First-principles data

[DFT (r2SCAN)] Ca2Pt3Ga (space group #166): cell volume V (hexagonal axes, 18 atoms) = 333.0 Å³, volume per atom = 18.50 Å³
[hybrid DFT (HSE06)] Ag3NbSe2Te2 (space group #35): cell volume V (Z = 2) = 518.2 Å³
[DFT-PBEsol] HgSbP (space group R3m): cell volume V (hexagonal axes) = 223.4 Å³, number of atoms in the cell = 9
[PET-OMat-S (machine-learned potential)] NbAl (space group #187): cell volume V = 34.95 Å³, number of atoms in the cell = 2
[r2SCAN+rVV10] indium(II) sulfide (InS) (space group #91): cell volume V (Z = 8) = 360.3 Å³
[DFT-PBEsol] Sr2HfO4 (space group Pbam): cell volume V (14 atoms) = 203.9 Å³
[DFT (r2SCAN)] VMo3As (space group P4/nmm): cell volume V = 154.5 Å³, number of atoms in the cell = 10
[DFT (r2SCAN)] CaMo3P (space group #160): cell volume V (hexagonal axes, Z = 9) = 849.2 Å³